orthorhombic GaO$_{2}$H(100)/monoclinic Ga$_{2}$O$_{3}$(100) interface; r²SCAN+rVV10; work of separation 0.638 J/m^2; shortest film–substrate distance 1.99 Å; interfacial dipole energy -0.440 eV
cubic BN(110)/trigonal Pr$_{2}$O$_{2}$Se(0001) interface; r²SCAN+rVV10; work of separation 1.72 J/m^2; shortest film–substrate distance 1.50 Å; interfacial dipole energy 2.08 eV
Na(110) on TiO2-ended BaTiO3(001) (cubic perovskite structure); r²SCAN+rVV10 (remark: this method failed a lab check: a work of adhesion's change between two substrates); work of separation 1.54 J/m^2; W$_{ad}$ (capped at 2γ_metal) 0.526 J/m^2; equilibrium contact angle 0 deg
hexagonal V$_{2}$AlC(0001)/monoclinic ScAl$_{3}$N$_{4}$(010) [wurtzite (11-20)] interface; r²SCAN+rVV10 (remark: this method failed a lab check: work of separation); work of separation 2.62 J/m^2
antifluorite K$_{2}$Te(111)/hexagonal Al$_{5}$C$_{3}$N(0001) interface; r²SCAN+rVV10; work of separation 0.283 J/m^2; shortest film–substrate distance 2.92 Å; interfacial dipole energy -1.42 eV
C2/c SnNb2O6(100) on R-3c Ga2O3(01-12); r²SCAN+rVV10; work of separation 0.84 J/m^2; shortest film–substrate distance 2.21 Å; interfacial dipole energy -0.17 eV
P63/mmc GaS(0001) on I4/mcm CsN3(112); r²SCAN+rVV10; work of separation 0.23 J/m^2; shortest film–substrate distance 3.47 Å; interfacial dipole energy 0.35 eV
YF$_{3}$(111)–Cr(110) interface; r²SCAN+rVV10 (remark: this method failed a lab check: a work of adhesion's change between two substrates); work of separation 1.01 J/m^2; W$_{ad}$ (capped at 2γ_metal) 1.01 J/m^2; equilibrium contact angle 133 deg
hexagonal WB$_{2}$(10-12)/β-Ba$_{2}$TiO$_{4}$(001) interface; r²SCAN+rVV10 (remark: this method failed a lab check: work of separation); work of separation 1.57 J/m^2
tetragonal InGaSb$_{2}$(112) [zincblende (110)]/chalcopyrite CuInTe$_{2}$(110) interface, coincidence cell 2; r²SCAN+rVV10; work of separation 1.04 J/m^2; shortest cross-interface distance d$_{min}$ 2.53 Å; dipole at the interface -0.09 eV
orthorhombic HfSi$_{2}$(001)/trigonal La$_{2}$O$_{3}$(01-11) interface; r²SCAN+rVV10 (remark: this method failed a lab check: work of separation); work of separation 1.47 J/m^2
F-43m ScAuSn(110) on R-3m RbNdSe2(10-14); r²SCAN+rVV10; work of separation 0.89 J/m^2; shortest film–substrate distance 2.64 Å; interfacial dipole energy 1.44 eV
hexagonal WN(10-10)/cubic SnF$_{3}$(100) interface; r²SCAN+rVV10 (remark: this method failed a lab check: work of separation); work of separation 0.40 J/m^2
sillenite Bi$_{12}$GeO$_{20}$(100)/HfO$_{2}$(001) [Pbca] interface; r²SCAN+rVV10; work of separation 1.60 J/m^2; shortest film–substrate distance 2.01 Å; interfacial dipole energy -2.45 eV
tetragonal Mn$_{2}$Au(110)/hexagonal Ru(0001) interface; r²SCAN+rVV10; work of separation 4.38 J/m^2; shortest film–substrate distance 2.68 Å; Φ(Mn$_{2}$Au) − Φ(Ru) -0.388 eV
cubic CsPbCl$_{3}$(100)/spinel Co$_{3}$O$_{4}$(100) interface; r²SCAN+rVV10; work of separation 0.91 J/m^2; shortest film–substrate distance 2.24 Å; interfacial dipole energy -0.22 eV